formula  symmetry  system  theory  remark  result
NdZnPO  R-3m  holes  r²SCAN + SOC  -  Seebeck coefficient at 900 K (doping 1e+18 per cm³) 639 μV/K; Seebeck coefficient at 900 K (doping 1e+19 per cm³) 442 μV/K; Seebeck coefficient at 900 K (doping 1e+20 per cm³) 246 μV/K; Seebeck coefficient at 900 K (doping 1e+21 per cm³) 65 μV/K
RhSbO4  Pnc2  -  HSE06 hybrid DFT  -  computed least direct gap 2.48 eV; computed band gap with spin-orbit coupling 2.44 eV; computed least direct gap with spin-orbit coupling 2.48 eV
Mg4CuZn  I422  -  r2SCAN meta-GGA  doubtful: the k-mesh, or the interpolation on it, may be too coarse  lattice constant a 6.549 Å; lattice constant c 5.180 Å
GaS  C2/m  ultrathin sheet, 2 layers  PET-OMat-S+D3(BJ) (machine-learned potential)  -  cleavage energy 0.29 J/m2
MgFeCu2  Cm  -  r2SCAN meta-GGA  -  volume 13.7 Å³/atom
Y3BiRu4O14  R-3m  -  r2SCAN meta-GGA  -  Curie Weiss temperature -466 K
cubic perovskite RbMgF3  -  -  r2SCAN meta-GGA  -  bulk modulus 77 GPa
Pd2RhO6  P42/mnm  -  r2SCAN meta-GGA  -  states at the Fermi level per eV per atom of its element (Pd 4d) 0.52; states at the Fermi level per eV per atom of its element (Rh 4d) 0.69; states at the Fermi level per eV per atom of its element (O 2p) 0.23
Rb6Au2BrCl3  C2/m  -  r²SCAN+rVV10 shifted to the HSE06 gap  -  onset of direct absorption at 1 per μm 3.88 eV; computed onset above band gap 0.24 eV; onset of direct absorption at 10 per μm 3.91 eV; direct absorption at 589 nm 0.00 per μm; efficiency of an ideal solar cell 0.5 μm thick by direct absorption 0.1 %
V2B2C  R-3m  -  r2SCAN meta-GGA  -  density 5.41 g/cm³; energy above competing phases 103 meV/atom; cohesive energy 6.50 eV/atom; states at Fermi level 0.48 per eV per atom
Al6GaP3As4  R3m  -  SCAN+rVV10  -  volume 21.6 Å³/atom
NaCaCl3  R-3  -  r2SCAN meta-GGA  -  volume 26.5 Å³/atom
RbZnAuSe2  Cmme  -  r²SCAN+rVV10  -  hole mass (along a) 0.23 m_e; hole mass (along b) 1.2 m_e; hole mass (along c) 3.5 m_e
stannite CuZn2InS4  I-42m  Mg at the Cu position  HSE06 hybrid DFT  -  transition level above valence band (+1/0) 2.01 eV; transition level below conduction band (+1/0) 0.03 eV
In on AlN(000-1)  -  -  r2SCAN meta-GGA  -  interface energy 1.66 J/m²
zincblende InP  -  O–Sn defect pair (O_P–Sn_In)  HSE06 hybrid DFT  shallow levels aren't counted  highest stable charge 2 e; lowest stable charge 0 e
NaErS2  R-3m  antisite Na on the Er sublattice  r²SCAN with HSE06 band edges  -  zero phonon line (electron capture at charge -1) 2.40 eV; relaxation energy (electron capture at charge -1) 0.49 eV; mean phonon energy (electron capture at charge -1) 25 meV; lower bound on the Huang Rhys factor (electron capture at charge -1) 19.2; classical barrier to nonradiative capture (electron capture at charge -1) 1.88 eV; emission peak if radiative (electron capture at charge -1) 1.92 eV
Cu2CdSiTeS3  Cm  -  r2SCAN meta-GGA  -  lattice thermal conductivity in its best direction at 300 K by the Boltzmann equation in r2SCAN 3.83 W/(m K)
Ca3Pt5Al6  Pmmn  -  r2SCAN meta-GGA  -  mean Bader charge (Ca) 1.39 e; mean Bader charge (Pt) -2.93 e; mean Bader charge (Al) 1.75 e
CuTi4N2S  P-6m2  -  r2SCAN meta-GGA  -  resistivity times mean free path along worst axis 21.7 ×10⁻¹⁶ Ω m²
LiP  P21/c  at 300 K  r2SCAN meta-GGA  -  median speed (heat carriers along the best direction) 2.7 km/s; median lifetime (heat carriers along the best direction) 2.5 ps
Cs3KMn2Br9  P-3m1  -  r²SCAN+U+rVV10  -  resistivity times mean free path along worst axis 573 ×10⁻¹⁶ Ω m²; spin polarisation of current 100 %
trigonal Fe3B7O13I boracite  -  -  r²SCAN+U  -  electrons per atom (filled shells, Fe 3d) 6.2; band centre from the valence band top (filled shells, Fe 3d) -3.30 eV; electrons per atom (filled shells, B 2p) 1.1; band centre from the valence band top (filled shells, B 2p) -6.90 eV; electrons per atom (filled shells, O 2p) 5.0; band centre from the valence band top (filled shells, O 2p) -4.70 eV
Fe2P2O7  P21/c  -  r²SCAN+U  -  net moment 0.00 μB/atom